Simulation summary

r²SCAN+rVV10 run on Cs2Mn3Te4 in Ibam finished: volume of the conventional unit cell (36 atoms) = 1250 Å³
rev-vdW-DF2 run on MoTe2 in P2_1/m, #11 finished: volume of the conventional unit cell (12 atoms) = 306.3 Å³
r²SCAN run on V5CuB6 in Amm2, #38 finished: volume of the conventional unit cell = 215.0 Å³, number of formula units Z = 2
GGA-PBE run on PbSiGe2 in P3m1, #156 finished: volume of the conventional unit cell = 218.3 Å³, number of formula units Z = 2, volume per atom = 27.28 Å³
LDA run on HfTiNi6 in Cmmm, #65 finished: volume of the conventional unit cell (16 atoms) = 184.8 Å³, volume per atom = 11.55 Å³
GGA-PBEsol run on Pb4SSeTe2 in P4/mmm, #123 finished: volume of the conventional unit cell = 244.0 Å³, number of formula units Z = 1, volume per atom = 30.50 Å³
LDA run on 1T-TiSe2 finished: volume of the conventional unit cell (Z = 1) = 59.29 Å³
r²SCAN run on Ca2VO3I in P2_1/m, #11 finished: volume of the conventional unit cell (14 atoms) = 240.8 Å³